formula & space group & case & functional & result \\
\hline
Am$_{2}$Be$_{2}$SiO$_{7}$ & No. 113 & - & DFT-r2SCAN & energy above the convex hull 4 meV atom⁻¹; atomisation energy per atom 6.20 eV/atom; density 7.91 g/cm3; formation energy E$_{f}$ calculated with spin–orbit coupling (SOC) -3.167 eV/atom \\
ordered NiTe$_{0.5}$Se$_{0.5}$ & No. 8 & - & DFT-r2SCAN & spectral width of the indefinite-permittivity range 0.00 eV; average interband ε₂ between 800 and 2500 nm 42 \\
VNb$_{6}$Tl$_{2}$Cl$_{18}$ & No. 148 & - & r2SCAN+U & maximum phonon frequency 368 cm^-1; average phonon wavenumber 189 cm^-1; T$_{D}$ derived from the average phonon frequency 362 K; maximum phonon gap 24 cm^-1; zero-point energy 35.1 meV atom⁻¹; isochoric specific heat capacity (298 K) 0.375 J g⁻¹ K⁻¹ \\
ordered ZnSiAs$_{0.5}$P$_{1.5}$ & No. 5 & electrons in the conduction band & HSE06 with spin–orbit coupling & thermoelectric power (TEP) at 600 K with doping of 1e+18 per cubic centimetre -570 uV/K; thermoelectric power (TEP) at 600 K with doping of 1e+19 per cubic centimetre -374 uV/K; thermoelectric power (TEP) at 600 K with doping of 1e+20 per cubic centimetre -190 uV/K; thermoelectric power (TEP) at 600 K with doping of 1e+21 per cubic centimetre -65 uV/K \\